Computed values

Compound & Symmetry & Theory & Result \\
\hline
S$_4$SnSr$_2$ & #40 & r2SCAN+rVV10 and r2SCAN & longitudinal e$_{max}$ 0.49 C/m2; maximum longitudinal piezoelectric strain constant 15.4 pC/N; maximum shear piezoelectric coefficient d 33.0 pC/N; abs(d$_h$) 1.4 pC/N; largest longitudinal piezoelectric voltage constant 145 mV m/N; square of the maximum thickness-mode electromechanical coupling factor 3.9 % \\
La$_4$O$_{13}$Si$_3$Sr & #173 & DFT (r2SCAN) & longitudinal e$_{max}$ 0.15 C/m2; maximum longitudinal piezoelectric strain constant 0.8 pC/N; maximum shear piezoelectric coefficient d 1.5 pC/N; abs(d$_h$) 1.3 pC/N; largest longitudinal piezoelectric voltage constant 6.0 mV m/N; square of the maximum thickness-mode electromechanical coupling factor 0.1 % \\
aluminate sodalite Al$_6$Ca$_4$O$_{12}$S & - & DFT (r2SCAN) & longitudinal e$_{max}$ 0.54 C/m2; maximum longitudinal piezoelectric strain constant 7.0 pC/N; maximum shear piezoelectric coefficient d 12.2 pC/N; abs(d$_h$) 0.0 pC/N; largest longitudinal piezoelectric voltage constant 102 mV m/N; square of the maximum thickness-mode electromechanical coupling factor 3.1 % \\
HgMgSSe & #160 & r2SCAN+rVV10 and r2SCAN & longitudinal e$_{max}$ 0.44 C/m2; maximum longitudinal piezoelectric strain constant 10.7 pC/N; maximum shear piezoelectric coefficient d 21.7 pC/N; abs(d$_h$) 0.1 pC/N; largest longitudinal piezoelectric voltage constant 100 mV m/N; square of the maximum thickness-mode electromechanical coupling factor 2.5 % \\
SSe$_4$Zn$_5$ & #156 & DFT (r2SCAN) & longitudinal e$_{max}$ 0.08 C/m2; maximum longitudinal piezoelectric strain constant 1.3 pC/N; maximum shear piezoelectric coefficient d 2.3 pC/N; abs(d$_h$) 0.5 pC/N; largest longitudinal piezoelectric voltage constant 15.9 mV m/N; square of the maximum thickness-mode electromechanical coupling factor 0.1 % \\
Se & #20 & r2SCAN+rVV10 and r2SCAN & longitudinal e$_{max}$ 0.24 C/m2; maximum longitudinal piezoelectric strain constant 24.5 pC/N; abs(d$_h$) 0.0 pC/N; largest longitudinal piezoelectric voltage constant 305 mV m/N; square of the maximum thickness-mode electromechanical coupling factor 3.4 %; maximum thickness-shear electromechanical coupling coefficient k² 12.1 % \\
Cu2HgSiSe3S & Cm & DFT (r2SCAN) & longitudinal e$_{max}$ 0.43 C/m2; maximum longitudinal piezoelectric strain constant 5.9 pC/N; maximum shear piezoelectric coefficient d 14.5 pC/N; abs(d$_h$) 2.0 pC/N; largest longitudinal piezoelectric voltage constant 40.9 mV m/N; square of the maximum thickness-mode electromechanical coupling factor 1.2 % \\
Ho(CH$_3$ON)$_2$(HCO$_2$)$_3$ & #5 & DFT (r2SCAN) & longitudinal e$_{max}$ 0.23 C/m2; maximum longitudinal piezoelectric strain constant 5.9 pC/N; maximum shear piezoelectric coefficient d 9.1 pC/N; abs(d$_h$) 4.5 pC/N; largest longitudinal piezoelectric voltage constant 122 mV m/N; maximum thickness-shear electromechanical coupling coefficient k² 1.9 % \\
Ba5(BO3)3Cl & C2221 & DFT (r2SCAN) & longitudinal e$_{max}$ 0.07 C/m2; maximum longitudinal piezoelectric strain constant 1.1 pC/N; maximum shear piezoelectric coefficient d 11.6 pC/N; abs(d$_h$) 0.0 pC/N; largest longitudinal piezoelectric voltage constant 11.3 mV m/N; square of the maximum thickness-mode electromechanical coupling factor 0.1 % \\
gamma-Ge$_4$O$_9$Pb & - & DFT (r2SCAN) & longitudinal e$_{max}$ 1.41 C/m2; maximum longitudinal piezoelectric strain constant 16.2 pC/N; maximum shear piezoelectric coefficient d 34.5 pC/N; abs(d$_h$) 7.9 pC/N; largest longitudinal piezoelectric voltage constant 101 mV m/N; square of the maximum thickness-mode electromechanical coupling factor 8.9 % \\
Ag$_3$FO$_4$Se & #215 & DFT (r2SCAN) & longitudinal e$_{max}$ 0.76 C/m2; maximum longitudinal piezoelectric strain constant 48.5 pC/N; maximum shear piezoelectric coefficient d 84.0 pC/N; abs(d$_h$) 0.0 pC/N; largest longitudinal piezoelectric voltage constant 355 mV m/N; square of the maximum thickness-mode electromechanical coupling factor 7.9 % \\
La3ZnAlS7 & P63 & DFT (r2SCAN) & longitudinal e$_{max}$ 1.23 C/m2; maximum longitudinal piezoelectric strain constant 42.9 pC/N; maximum shear piezoelectric coefficient d 45.8 pC/N; abs(d$_h$) 12.0 pC/N; largest longitudinal piezoelectric voltage constant 211 mV m/N; square of the maximum thickness-mode electromechanical coupling factor 14.4 % \\
Al$_2$MnTe$_4$ & #121 & r2SCAN+rVV10 and PBEsol+U & longitudinal e$_{max}$ 0.05 C/m2; maximum longitudinal piezoelectric strain constant 1.1 pC/N; maximum shear piezoelectric coefficient d 2.6 pC/N; abs(d$_h$) 0.0 pC/N; largest longitudinal piezoelectric voltage constant 12.4 mV m/N; square of the maximum thickness-mode electromechanical coupling factor 0.0 % \\
FeO$_3$Ti & #1 & r2SCAN+U and HSE06 & longitudinal e$_{max}$ 0.46 C/m2; maximum longitudinal piezoelectric strain constant 2.7 pC/N; maximum shear piezoelectric coefficient d 4.5 pC/N; abs(d$_h$) 0.7 pC/N; largest longitudinal piezoelectric voltage constant 14.9 mV m/N; square of the maximum thickness-mode electromechanical coupling factor 0.4 % \\